Simulation summary

Crystal & Symmetry & System & Theory & Frequency below which heat is carried (50%) [cm-1] & Frequency below which heat is carried (90%) [cm-1] \\
\hline
tetragonal CaLa2Se4 & I-42d, #122 & at T = 600 K & r²SCAN+rVV10 & 44 & 133 \\
monoclinic V5Se4 & C2/m, #12 & at T = 600 K & r²SCAN & 63 & 138 \\
monoclinic Y3ScS6 & P21/m, #11 & at T = 300 K & r²SCAN & 53 & 139 \\
B3 beryllium sulphide & - & at T = 300 K & r²SCAN & 153 & 262 \\
Cd2OTe & I-42d & at 300 K & r²SCAN & 26 & 82 \\
θ-CuAl2 & I4/mcm & at 300 K & r²SCAN & 72 & 193 \\
AgInTeSe & Cc & at 300 K & r²SCAN+rVV10 & 19 & 74 \\
orthorhombic Mg2GeSiN4 & Pmn21, #31 & at T = 300 K & r²SCAN & 95 & 200 \\